First-principles data

| Compound | Symmetry | Theory | Result |
|---|---|---|---|
| monolayer GaSe on Rh(111) | - | r2SCAN+rVV10 | unrelaxed work of separation 1.248 J/m²; spacing 2.277 Å; work function of the contact 5.181 eV; change of vacuum level on adding the sheet -0.753 eV |
| Rb2Ag2CaBr6 | C2/m | r2SCAN+rVV10 | electron mass (at 5° from the normal to the ab plane) 0.51 m_e; electron mass (across that direction) 0.37 m_e |
| Fe4TiSi3 | P4/mmm, tetragonal | HISS | calculated band gap 1.73 eV |
| GeSiS3 | P2_1/c, monoclinic | r2SCAN and r2SCAN+rVV10 | static permittivity 10.8 |